Computed values

[r2SCAN+rVV10] orthorhombic LaFeO3(110) with a hexagonal Re(0001) overlayer (remark: this method failed a lab check: work of separation): ideal work of separation = 1.59 J m⁻²